DFT results

Calculations on YNbON₂ in #26 with r2SCAN yield an E above hull of 64 meV atom⁻¹, a cohesive energy (E_coh) of 6.69 eV atom⁻¹ and a mass per unit volume of 5.75 g/cm³. With r2SCAN+rVV10, we obtain for CsCu₂TaSe₄ in #40 an E above hull of 0.0 meV atom⁻¹, a cohesive energy (E_coh) of 4.41 eV atom⁻¹, a mass per unit volume of 5.79 g/cm³ and a formation energy per atom including spin-orbit coupling of -0.883 eV atom⁻¹. With r2SCAN, we obtain for BaBeUN3 in P21/m an E above hull of 14 meV atom⁻¹, a cohesive energy (E_coh) of 5.65 eV atom⁻¹, a mass per unit volume of 7.52 g/cm³ and a formation energy per atom including spin-orbit coupling of -1.395 eV atom⁻¹. With r2SCAN, we obtain for Ca₂Cu₂HfS₅ in #12 an E above hull of 18 meV atom⁻¹, a cohesive energy (E_coh) of 4.89 eV atom⁻¹, a mass per unit volume of 4.70 g/cm³ and a formation energy per atom including spin-orbit coupling of -1.582 eV atom⁻¹. With r2SCAN+rVV10, we obtain for PbLa₂Cl₈ in #12 an E above hull of 39 meV atom⁻¹, a cohesive energy (E_coh) of 4.45 eV atom⁻¹, a mass per unit volume of 4.60 g/cm³ and a formation energy per atom including spin-orbit coupling of -2.418 eV atom⁻¹. Calculations on K₂LaBiS₄ in #10 with r2SCAN+rVV10 yield an E above hull of 0.0 meV atom⁻¹, a cohesive energy (E_coh) of 4.19 eV atom⁻¹, a mass per unit volume of 4.15 g/cm³ and a formation energy per atom including spin-orbit coupling of -1.534 eV atom⁻¹. With r2SCAN, we obtain for Sr₂CuPoO₆ in #87 an E above hull of 36 meV atom⁻¹, a cohesive energy (E_coh) of 4.48 eV atom⁻¹, a mass per unit volume of 6.82 g/cm³ and a formation energy per atom including spin-orbit coupling of -1.735 eV atom⁻¹. Calculations on C₆H₉KO₈ in #4 with r2SCAN+rVV10 yield an E above hull of 153 meV atom⁻¹, a cohesive energy (E_coh) of 4.67 eV atom⁻¹ and a mass per unit volume of 1.96 g/cm³. Calculations on FeAuO3 in C2/m with r2SCAN+U yield an E above hull of 118 meV atom⁻¹, a mass per unit volume of 8.03 g/cm³ and a formation energy per atom including spin-orbit coupling of -0.880 eV atom⁻¹. Calculations on LiLa3B2O8 in P-3m1 with r2SCAN yield an E above hull of 12 meV atom⁻¹, a cohesive energy (E_coh) of 6.73 eV atom⁻¹ and a mass per unit volume of 6.16 g/cm³. Calculations on KTmCdBr₆ in #163 with r2SCAN+rVV10 (remark: 4f levels left out) yield an E above hull of 21 meV atom⁻¹ and a mass per unit volume of 4.37 g/cm³. With r2SCAN, we obtain for BiAl2SbO8 in Cmmm an E above hull of 69 meV atom⁻¹, a cohesive energy (E_coh) of 4.96 eV atom⁻¹, a mass per unit volume of 6.66 g/cm³ and a formation energy per atom including spin-orbit coupling of -2.027 eV atom⁻¹. When PuP (Fm-3m) is measured, the density is 9.85 g/cm³ (fcc) and the formation enthalpy is -318 kJ/mol, or -1.6479 eV/atom (298 K). Calculations on rocksalt plutonium monophosphide with r2SCAN yield an E above hull of 0.0 meV atom⁻¹, a cohesive energy (E_coh) of 4.80 eV atom⁻¹, a mass per unit volume of 9.74 g/cm³ and a formation energy per atom including spin-orbit coupling of -1.514 eV atom⁻¹. Calculations on Nb2Ni3Se8 in Pbam with r2SCAN yield an E above hull of 0.0 meV atom⁻¹, a cohesive energy (E_coh) of 4.32 eV atom⁻¹ and a mass per unit volume of 5.88 g/cm³. Calculations on CdAlCrS₄ in #91 with r2SCAN yield an E above hull of 6 meV atom⁻¹, a cohesive energy (E_coh) of 3.93 eV atom⁻¹ and a mass per unit volume of 3.90 g/cm³. With r2SCAN+U, we obtain for CsCuNiF₅ in #74 an E above hull of 0.0 meV atom⁻¹ and a mass per unit volume of 4.71 g/cm³. Calculations on MnAlBr₆ in #12 with r2SCAN+U+rVV10 yield an E above hull of 86 meV atom⁻¹ and a mass per unit volume of 4.10 g/cm³. Calculations on Rb₂TeF₈ in #44 with r2SCAN yield an E above hull of 0.0 meV atom⁻¹, a cohesive energy (E_coh) of 3.45 eV atom⁻¹, a mass per unit volume of 4.02 g/cm³ and a formation energy per atom including spin-orbit coupling of -2.464 eV atom⁻¹. Calculations on CsRb3Zn2H8 in P-3m1 with r2SCAN yield an E above hull of 52 meV atom⁻¹, a cohesive energy (E_coh) of 2.03 eV atom⁻¹ and a mass per unit volume of 2.92 g/cm³. In the lab, NbBr4 (orthorhombic) shows a density of 4.77 g/cm³ (X-ray density). Calculations on NbBr₄ (niobium tetrabromide) in #12 with r2SCAN+rVV10 yield an E above hull of 0.0 meV atom⁻¹, a cohesive energy (E_coh) of 3.60 eV atom⁻¹ and a mass per unit volume of 4.77 g/cm³. Calculations on Bi4Nb2O11 in P-1 with r2SCAN yield an E above hull of 0.0 meV atom⁻¹, a cohesive energy (E_coh) of 5.14 eV atom⁻¹, a mass per unit volume of 8.02 g/cm³ and a formation energy per atom including spin-orbit coupling of -1.898 eV atom⁻¹. Calculations on SrRh₂Si₉ in #15 with r2SCAN yield an E above hull of 50 meV atom⁻¹, a cohesive energy (E_coh) of 4.92 eV atom⁻¹ and a mass per unit volume of 4.42 g/cm³. With r2SCAN+rVV10, we obtain for Ba₄SiAs₄ in #218 an E above hull of 0.0 meV atom⁻¹, a cohesive energy (E_coh) of 4.12 eV atom⁻¹ and a mass per unit volume of 4.92 g/cm³. With r2SCAN+rVV10, we obtain for RbKAuSb in #40 an E above hull of 6 meV atom⁻¹, a cohesive energy (E_coh) of 2.66 eV atom⁻¹, a mass per unit volume of 5.29 g/cm³ and a formation energy per atom including spin-orbit coupling of -0.567 eV atom⁻¹. With r2SCAN+rVV10, we obtain for Rb₃As₂Br₆Cl₃ in #164 an E above hull of 2 meV atom⁻¹, a cohesive energy (E_coh) of 2.84 eV atom⁻¹ and a mass per unit volume of 3.86 g/cm³. Calculations on LiCuCoF6 in P42nm with r2SCAN+U yield an E above hull of 9 meV atom⁻¹ and a mass per unit volume of 4.24 g/cm³. With r2SCAN, we obtain for PbBeF₄ (lead fluoroberyllate) in #141 an E above hull of 33 meV atom⁻¹, a cohesive energy (E_coh) of 4.72 eV atom⁻¹, a mass per unit volume of 5.62 g/cm³ and a formation energy per atom including spin-orbit coupling of -2.965 eV atom⁻¹. Calculations on Cs₂Li₂CeSe₄ in #12 with r2SCAN+rVV10 yield an E above hull of 0.0 meV atom⁻¹, a cohesive energy (E_coh) of 3.88 eV atom⁻¹ and a mass per unit volume of 4.65 g/cm³. Calculations on Na2InSn2Cl7 in Imm2 with r2SCAN+rVV10 yield an E above hull of 78 meV atom⁻¹, a cohesive energy (E_coh) of 3.19 eV atom⁻¹, a mass per unit volume of 3.02 g/cm³ and a formation energy per atom including spin-orbit coupling of -1.427 eV atom⁻¹. Calculations on K₂Np₂Se₅ in #64 with r2SCAN+rVV10 yield an E above hull of 63 meV atom⁻¹, a cohesive energy (E_coh) of 4.37 eV atom⁻¹, a mass per unit volume of 6.31 g/cm³ and a formation energy per atom including spin-orbit coupling of -1.566 eV atom⁻¹. With r2SCAN+rVV10, we obtain for Gd6BCl12 in R-3 an E above hull of 21 meV atom⁻¹, a cohesive energy (E_coh) of 4.85 eV atom⁻¹ and a mass per unit volume of 4.47 g/cm³. Calculations on SnCl₂F₂ (tin dichloride difluoride) in #2 with r2SCAN+rVV10 yield an E above hull of 37 meV atom⁻¹, a cohesive energy (E_coh) of 3.51 eV atom⁻¹, a mass per unit volume of 3.42 g/cm³ and a formation energy per atom including spin-orbit coupling of -1.932 eV atom⁻¹.